r2SCAN meta-GGA gives Y$_{4}$GeS$_{3}$ in R-3m a states at the Fermi level of 0.26 per eV per atom.
GGA-PBEsol gives ZrNiAgSi2 in I-4m2 a lowest optical phonon at the zone centre (negative if imaginary) of 111.5 cm⁻¹.
HSE06 hybrid DFT gives a Sc vacancy defect in perovskite LaScO$_{3}$ a transition level above valence band (+3/+1) of 0.80 eV, a transition level below conduction band (+3/+1) of 5.05 eV, a transition level above valence band (+1/-3) of 1.33 eV and a transition level below conduction band (+1/-3) of 4.52 eV.
r²SCAN+rVV10 predicts that HgSn$_{13}$Se$_{26}$ in P-1 has an elongation of the equilibrium shape of 1.02, a flatness of the equilibrium shape of 2.79, a share of the equilibrium shape on its main form of face of 53 %, a mean surface energy of the equilibrium shape of 0.29 J/m², a formation energy of a 5 nm particle of -0.348 eV per atom and a sphericity of the equilibrium shape of 0.77.